First-principles data

[r2SCAN+rVV10] Ga2AlTe3 (space group C2/m), 600 K: cubic forces at classical thermal displacements percent of harmonic = 26, four phonon percent of heat carrying phonons scattering = 15, tunnelling percent of conductivity = 3
[r2SCAN] europium thioaluminate (EuAl2S4) (space group Cccm), 600 K: cubic forces at classical thermal displacements percent of harmonic = 23, four phonon percent of heat carrying phonons scattering = 15, tunnelling percent of conductivity = 9
[r2SCAN] La2MgGeO6 (space group R-3), at 300 K: cubic forces at classical thermal displacements percent of harmonic = 13, four phonon percent of heat carrying phonons scattering = 15, tunnelling percent of conductivity = 13
[r2SCAN+U] bartelkeite (PbFeGe3O7(OH)2·H2O), 300 K: cubic forces at classical thermal displacements percent of harmonic = 16
[r2SCAN] MnP-type palladium monogermanide (space group Pnma), 300 K: cubic forces at classical thermal displacements percent of harmonic = 21, four phonon percent of heat carrying phonons scattering = 7, tunnelling percent of conductivity = 4
[r2SCAN] NaErSe2 (space group R-3m), 300 K: cubic forces at classical thermal displacements percent of harmonic = 21, four phonon percent of heat carrying phonons scattering = 12, tunnelling percent of conductivity = 3
[r2SCAN] Na3Ca2TaO6 (space group Fddd), 300 K: cubic forces at classical thermal displacements percent of harmonic = 17, four phonon percent of heat carrying phonons scattering = 9, tunnelling percent of conductivity = 9
[r2SCAN+rVV10] CuAlP2S6 (space group R3), 600 K: cubic forces at classical thermal displacements percent of harmonic = 23, four phonon percent of heat carrying phonons scattering = 17, tunnelling percent of conductivity = 9
[r2SCAN] double perovskite Sr2NdBiO6, 300 K: cubic forces at classical thermal displacements percent of harmonic = 17, four phonon percent of heat carrying phonons scattering = 14, tunnelling percent of conductivity = 18
[r2SCAN+U] MnCrO3 (space group P-1), 300 K: cubic forces at classical thermal displacements percent of harmonic = 14, four phonon percent of heat carrying phonons scattering = 4, tunnelling percent of conductivity = 1
[r2SCAN+U] tavorite-type vanadium fluorophosphate, 300 K: cubic forces at classical thermal displacements percent of harmonic = 14, four phonon percent of heat carrying phonons scattering = 10, tunnelling percent of conductivity = 5
[r2SCAN] NaDyS2 (space group R-3m), 600 K: cubic forces at classical thermal displacements percent of harmonic = 28, four phonon percent of heat carrying phonons scattering = 16, tunnelling percent of conductivity = 6
[r2SCAN+U] MnV2TeO7 (space group P-1), 600 K: cubic forces at classical thermal displacements percent of harmonic = 21, four phonon percent of heat carrying phonons scattering = 10, tunnelling percent of conductivity = 20
[r2SCAN] τ4-FeAl3Si2 (space group Pbcn), 300 K: cubic forces at classical thermal displacements percent of harmonic = 16, four phonon percent of heat carrying phonons scattering = 4, tunnelling percent of conductivity = 9
[r2SCAN+rVV10] BaGaAlTe4 (space group P4/nbm), 600 K: cubic forces at classical thermal displacements percent of harmonic = 28, four phonon percent of heat carrying phonons scattering = 14, tunnelling percent of conductivity = 10
[r2SCAN] magnesium silicon phosphide (MgSiP2) (space group Pna21), 600 K: cubic forces at classical thermal displacements percent of harmonic = 24, four phonon percent of heat carrying phonons scattering = 13, tunnelling percent of conductivity = 3
[r2SCAN] BaPb2BrF5 (space group P4/nmm), 300 K: cubic forces at classical thermal displacements percent of harmonic = 23, four phonon percent of heat carrying phonons scattering = 22, tunnelling percent of conductivity = 31
[r2SCAN] FePSe (space group P21/c), 600 K: cubic forces at classical thermal displacements percent of harmonic = 16, four phonon percent of heat carrying phonons scattering = 6, tunnelling percent of conductivity = 2
[r2SCAN] CuMn3Sn2S8 (space group R3m), 300 K: cubic forces at classical thermal displacements percent of harmonic = 21, four phonon percent of heat carrying phonons scattering = 6, tunnelling percent of conductivity = 8
[r2SCAN+U] MnSnGeO6 (space group P42nm), at 600 K: cubic forces at classical thermal displacements percent of harmonic = 18, four phonon percent of heat carrying phonons scattering = 6, tunnelling percent of conductivity = 7
[r2SCAN] Ba3Cu3Sc4O12 (space group I4/mcm), 300 K: cubic forces at classical thermal displacements percent of harmonic = 16, four phonon percent of heat carrying phonons scattering = 13, tunnelling percent of conductivity = 25
[r2SCAN] ZnTiN2 (space group Pna21), at 600 K: cubic forces at classical thermal displacements percent of harmonic = 23, four phonon percent of heat carrying phonons scattering = 9, tunnelling percent of conductivity = 3
[r2SCAN] CaSnF6 (space group R-3), 300 K: cubic forces at classical thermal displacements percent of harmonic = 19, four phonon percent of heat carrying phonons scattering = 39, tunnelling percent of conductivity = 31
[r2SCAN] Cu3TaTeS3 (space group R3m), 300 K: cubic forces at classical thermal displacements percent of harmonic = 19, four phonon percent of heat carrying phonons scattering = 10, tunnelling percent of conductivity = 1